First-principles data

r²SCAN gives La2Ga4Si4ON in P4/mmm a unit cell volume of 221.0 Å³, a number of formula units Z of 1 and a volume per atom of 18.42 Å³.
r²SCAN gives AgCuPt in F-43m a unit cell volume of 198.6 Å³, a number of formula units Z of 4 and a volume per atom of 16.55 Å³.
r²SCAN predicts that double perovskite Mn2FeReO6 has a unit cell volume (20 atoms) of 208.6 Å³.
HSEsol predicts that Mg8Cd23SiSe32 in P-42m has a unit cell volume of 1756 Å³ and a number of atoms in the cell of 64.
GGA-PBEsol gives HMnOCl in Cmc21 a unit cell volume (16 atoms) of 207.1 Å³.
r²SCAN gives HfV3O8 in C222 a unit cell volume (24 atoms) of 276.4 Å³.
r²SCAN predicts that CaSiO3 in C2/c has a unit cell volume of 499.6 Å³ and a number of atoms in the cell of 40.
r2SCAN+rVV10 predicts that Na2CaNpTe4 in P2/m has a unit cell volume (8 atoms) of 254.7 Å³.
r²SCAN predicts that Zr2Co2Ir in Immm has a unit cell volume (Z = 2) of 157.5 Å³ and a volume per atom of 15.75 Å³.
r²SCAN predicts that MgMnN2 in Pnma has a unit cell volume (16 atoms) of 171.8 Å³.
MACE-MPA-0 (machine-learned potential) predicts that YbHgSn in P63mc has a unit cell volume (Z = 2) of 155.1 Å³.
r²SCAN gives LiTaN2 in R-3m a unit cell volume (hexagonal axes) of 125.0 Å³, a number of atoms in the cell of 12 and a volume per atom of 10.41 Å³.
MS0 gives K2SBrCl5 in I4mm a unit cell volume of 487.6 Å³ and a number of formula units Z of 2.
GGA-PBEsol gives Cd6HgS7 in R3m a unit cell volume (hexagonal axes, Z = 3) of 1046 Å³.
r²SCAN predicts that Cr5SiB2 in I4/mcm has a unit cell volume of 334.1 Å³ and a number of atoms in the cell of 32.
GGA-PBE predicts that Ba3HfSn2O9 in P4/mmm has a unit cell volume (15 atoms) of 219.6 Å³.
AM05 gives Ti3MoCo2 in P4/mmm a unit cell volume of 81.38 Å³ and a number of atoms in the cell of 6.
DFT-LDA predicts that Sn5C4Ge in I-4 has a unit cell volume of 343.0 Å³ and a number of formula units Z of 2.
PET-OMat-S (machine-learned potential) gives CaZnPb2As4 in I-4 a unit cell volume of 501.5 Å³ and a number of atoms in the cell of 16.
GGA-PBEsol gives Mg3SiS in Imma a unit cell volume of 425.5 Å³, a number of atoms in the cell of 20 and a volume per atom of 21.28 Å³.
rev-vdW-DF2 predicts that SrV2O6 in C2/m has a unit cell volume of 236.8 Å³ and a number of formula units Z of 2.
SevenNet-0 (machine-learned potential) gives LaScO3 in P63/mmc a unit cell volume of 153.2 Å³ and a number of formula units Z of 2.
GGA-PBEsol gives ScPt2In in Fm-3m a unit cell volume (16 atoms) of 275.4 Å³ and a volume per atom of 17.22 Å³.
HSE gives SrTa2O6 in C2/m a unit cell volume (18 atoms) of 265.3 Å³.
PET-MAD-S 1.6 (machine-learned potential) gives LaAgN in P4/nmm a unit cell volume of 110.7 Å³ and a number of formula units Z of 2.
DFT-LDA gives Lu2Ge2O5 in P-3m1 a unit cell volume of 121.5 Å³ and a number of formula units Z of 1.
GGA-PBEsol predicts that Ga8P5N2Sb in R3m has a unit cell volume (hexagonal axes) of 901.4 Å³ and a number of formula units Z of 3.
HISS predicts that Ti2Rh4SiGe in Cmmm has a unit cell volume of 216.4 Å³ and a number of formula units Z of 2.
GGA-PBEsol gives NaOs3O9 in P-3m1 a unit cell volume of 159.4 Å³ and a number of atoms in the cell of 13.
r²SCAN gives K2NiF4-type Rb2NiF4 a unit cell volume of 228.3 Å³, a number of formula units Z of 2 and a volume per atom of 16.31 Å³.
r²SCAN predicts that CaAlO2 in P1 has a unit cell volume of 974.3 Å³ and a number of atoms in the cell of 76.
r²SCAN predicts that SrZrN2 in I41/amd has a unit cell volume of 236.0 Å³ and a number of atoms in the cell of 16.